Calculated properties

Ti-Co compound Ti$_3$Co (Pm$\bar{3}$m)
functional: RPBE
cell volume V (Z = 1): 62.16 Å³
volume per atom: 15.54 Å³

MgHfO$_3$ (magnesium hafnium oxide) (R3c)
functional: r²SCAN+U
volume of the unit cell (hexagonal axes): 340.8 Å³
number of formula units Z: 6
volume per atom: 11.36 Å³

Hf$_3$InN (hafnium indium nitride) (Pm$\bar{3}$m)
functional: r²SCAN
volume of the unit cell: 88.25 Å³
number of formula units Z: 1

Mo-Pd-Cu-Ag compound MoPd$_5$CuAg (Fmm2)
functional: MACE-MPA-0 (machine-learned potential)
cell volume V (Z = 4): 487.9 Å³